Computed values

hybrid DFT (HSE06) predicts that a (11-20)-oriented BaLaAu<sub>2</sub>Sn<sub>2</sub> surface [P-3m1] (9.6 Å thick film) has a vacuum work function of 3.6 eV. DFT (r2SCAN) predicts that Ag6Au2In [C2/c] has a partial DOS of Ag 4d states at E<sub>F</sub> per eV and Ag atom of 0.037, a partial DOS of Au 5d states at E<sub>F</sub> per eV and Au atom of 0.067, a partial DOS of In 5s states at E<sub>F</sub> per eV and In atom of 0.10 and a partial DOS of In 5p states at E<sub>F</sub> per eV and In atom of 0.49. DFT (r2SCAN) predicts that AlZr<sub>4</sub>N<sub>2</sub>S [P-6m2] has a reflectance at a wavelength of 450 nm of 52 %, a reflectance at a wavelength of 550 nm of 54 %, a reflectance at a wavelength of 633 nm of 52 % and a reflectance at a wavelength of 650 nm of 53 %. DFT (r2SCAN) predicts that Y6Pt2Zn [Immm] has a C<sub>abs</sub>/V of a small sphere in water (400–700 nm) of 22 μm²/μm³ and a C<sub>abs</sub>/V of a small sphere in water (700–1350 nm) of 5.5 μm²/μm³. DFT (r2SCAN) predicts that the neutral antimony vacancy in Mn<sub>2</sub>Pd<sub>5</sub>Sb [Pbam] (32-site supercell) has an electronic DOS in a window of about ±0.4 eV centered on the Fermi energy of 0.291 states/eV per atom, a total magnetic moment per cell of 0.000 μB and a largest local magnetic moment (spin contribution) of 4.229 μB. PET-OMat-S (machine-learned potential) gives ordered LiGe<sub>0.5</sub>Si<sub>0.5</sub>S<sub>2</sub> [Fmm2] a lowest ω<sub>opt</sub>(Γ) (< 0 if imaginary) of 71.25 cm^-1. r2SCAN+rVV10 predicts that ordered ZnSnAs<sub>1.5</sub>P<sub>0.5</sub> [Pc] has an E<sub>f</sub> of -0.2 eV per atom. r2SCAN+U shifted to the HSE06 gap gives V<sub>3</sub>O<sub>5</sub> [P-1] a calculated absorption onset relative to the band gap of 0.12 eV, a direct absorption onset at α = 10 μm⁻¹ of 2.02 eV, a 589 nm absorption coefficient due to k-conserving transitions of 13 per μm and an ideal solar conversion efficiency of a 0.5 micron thick PV cell without phonon-assisted absorption of 23.2 %. PET-OMat-S (machine-learned potential) predicts that Fe<sub>2</sub>PtNi<sub>4</sub> [Imm2] has an E<sub>f</sub> of -0.1 eV per atom. r2SCAN+rVV10 predicts that Cs<sub>2</sub>LiLaAt<sub>6</sub> [Fm-3m] has an electron density-of-states effective mass of 30 m₀, a N<sub>c</sub> at 300 K of 4.2e+21 per cm³, a gap to the next-higher conduction band of 0.04 eV, an effective mass of a hole (m*<sub>h</sub>) of 1.1 m₀, a density of states effective mass of holes of 4.3 m₀ and an effective density of states in the valence band at 300 K of 2.2e+20 per cm³. DFT-PBEsol gives ordered Mg<sub>0.5</sub>Cd<sub>0.5</sub>Zn<sub>2</sub>Rh<sub>4</sub>Ge [I4/mmm] an E<sub>f</sub> of -0.5 eV per atom. r2SCAN+rVV10 gives RbLiCaBr<sub>4</sub> [P2<sub>1</sub>/m] a magnitude of C<sub>Q</sub>(Li) of 0.028 MHz, a highest Li NQR frequency of 0.015 MHz, an EFG V<sub>zz</sub> (Ca) of -1.93 ×10²¹ V/m², a quadrupole asymmetry parameter for calcium of 0.99, a magnitude of C<sub>Q</sub>(Ca) of 1.90 MHz and a highest Ca NQR frequency of 0.364 MHz. DFT (r2SCAN) gives the (110) surface of MnAu2Ga [Fm-3m] (8.9 Å film) a magnetic moment of 1.1 μB/atom. r2SCAN+U gives Li4MnSnW2O12 [P1] an E_above_hull of 59 meV/atom and a crystal density of 6.35 g/cc. DFT-PBEsol predicts that the (11-20) surface of Cd3HgS2Se2 [R3m] (4.2 Å film) has a surface ionisation energy of 5.7 eV. hybrid DFT (HSE06) gives a (110)-oriented CaLa<sub>4</sub>Zn<sub>5</sub> surface [P4/mmm] (5.2 Å thick film) a vacuum work function of 2.8 eV.